monoclinic Y3PTe2 (C2/m) by r2SCAN+rVV10 => bulk resistivity times mean free path along the axis where the product is largest 39.5 ×10⁻¹⁶ Ω m²
monoclinic ScWN3 (P2_1/m), Sc on the W site by HSE06 hybrid DFT (remark: further charges may be stable) => (-/3-) thermodynamic transition level above the valence band edge 1.73 eV, (-/3-) thermodynamic transition level below the conduction band edge 0.85 eV
orthorhombic Cu2ZnO3 (Pmmn) by r2SCAN meta-GGA => calculated E_g (direct) 1.33 eV
tetragonal Al5GaSn (P4/mmm) by PET-OMAD-S (machine-learned potential) => lowest q = 0 optical phonon frequency ν_opt (minus sign if imaginary) -30.34 1/cm
trigonal CsSrSbBr6 (P312) by r2SCAN+rVV10 => electron effective mass in the ab plane 1.3 mₑ, effective electron mass in the c direction 0.86 mₑ
tetragonal ordered LaGa3.5Al0.5 (P-4m2) by r2SCAN meta-GGA => volume-normalized absorption cross section of a small nanosphere in water (400–700 nm) 11 μm²/μm³, volume-normalized absorption cross section of a small nanosphere in water (700–1350 nm) 3.5 μm²/μm³
KSrMgIn (F-43m) by DFT (PBEsol) => formation enthalpy 0.00 eV per atom
cubic SrF2 (Fm-3m) by optB88-vdW => second-order elastic constant C33 122 GPa, second-order elastic constant C44 31.0 GPa, second-order elastic constant C66 31.0 GPa; vs experimental value: C44 = 30.4 GPa (single crystal)
monoclinic Ni4ZnN (C2/c) by r2SCAN meta-GGA => D(E_F) 0.57 per eV per atom
orthorhombic Zr3Ti2Cu3 (Immm) by r2SCAN meta-GGA => average spin moment per Ti atom including induced moments 0.51 μB
Th2NiP2 (P63/mmc) by r2SCAN meta-GGA => bulk modulus 136 GPa
CrVO4-type InPO4, Zr-for-In substitution by r2SCAN with HSE06 band edges (remark: further charges may be stable) => (+/0) thermodynamic transition level above the valence band edge 3.58 eV, (+/0) thermodynamic transition level below the conduction band edge 0.88 eV
tetragonal Sc4Pd5Pt4 (I4/m) by r2SCAN meta-GGA => formation enthalpy -0.97 eV per atom
hexagonal TaFeB (P-62m) by r2SCAN+DMFT at 600 K with a fixed double counting, paramagnetic => paramagnetic DMFT band gap 0.0 eV, highest DMFT-calculated instantaneous local moment along the quantization axis 1.71 μB, largest screened local moment along one axis from paramagnetic DMFT 0.39 μB
tetragonal Hf2MnPt9 (P4/mmm) by r2SCAN meta-GGA => calculated VBM–CBM gap 0.00 eV
a-Ge–Te–Se (30 at.% Ge, 57 at.% Te and 13 at.% Se) by r2SCAN+rVV10 (remark: a learned potential made the glass) => harmonic phonon specific heat at 500 K 0.235 kJ/(kg K), harmonic phonon specific heat at 600 K 0.236 kJ/(kg K)
orthorhombic ordered Cs0.5Li0.5LaTe2 (Cmcm) by r2SCAN+rVV10 => ⟨q_Bader⟩(Cs) 0.77 e, ⟨q_Bader⟩(Li) 0.87 e, ⟨q_Bader⟩(La) 1.76 e, ⟨q_Bader⟩(Te) -1.29 e
alpha-NaAlO2 (R-3m) by r2SCAN meta-GGA => average vibrational frequency of the sodium atoms 253 1/cm, average vibrational frequency of the aluminum atoms 423 1/cm, average vibrational frequency of the oxygen atoms 492 1/cm
Hg3IrO6 (R-3) by HSE06 hybrid DFT => calculated VBM–CBM gap 1.09 eV
tetragonal Ba2Zr6BBr17 (I4/m) by r2SCAN+rVV10 shifted to the HSE06 gap => n(0) 2.41, optical permittivity ε_opt 5.80, optical constant n at 589 nm 2.60, Δn (long-wavelength limit) 0.045, birefringence Δn at 589 nm 0.087, photon energy at which the direct absorption coefficient reaches 1 μm⁻¹ 1.62 eV
double perovskite Sr2NiMoO6 (I4/m) by r2SCAN+U => electron effective mass in the ab plane 3.2 mₑ, effective electron mass in the c direction 2.6 mₑ
rhombohedral LaPd4In3 (R-3m) by r2SCAN meta-GGA => per-atom electron population of the occupied La(5d) states 1.9, barycentre of the filled part of the La 5d band referenced to the Fermi energy -2.06 eV, per-atom electron population of the occupied La(4f) states 0.2, barycentre of the filled part of the La 4f band referenced to the Fermi energy -1.87 eV, per-atom electron population of the occupied Pd(4d) states 9.3, barycentre of the filled part of the Pd 4d band referenced to the Fermi energy -3.15 eV
orthorhombic CsSeCN (Pnma), interstitial H atom by r2SCAN+rVV10 with HSE06 band edges => ZPL energy for electron capture by the 0 charge state 2.67 eV, structural relaxation energy after a defect of charge 0 captures an electron 0.72 eV, average phonon energy ⟨ħω⟩ for electron trapping at a defect of charge 0 77 meV, classical barrier for nonradiative electron capture in the 0 charge state 1.31 eV, PL peak position for radiative electron capture by the 0 charge state 1.95 eV, emission FWHM at 300 K for electron capture in charge state 0 0.59 eV
orthorhombic CoPS (Pbca), 600 K by r2SCAN meta-GGA => cutoff frequency for 50% of the phonon heat transport in 100 nm grains 158 1/cm, cutoff frequency for 90% of the phonon heat transport in 100 nm grains 266 1/cm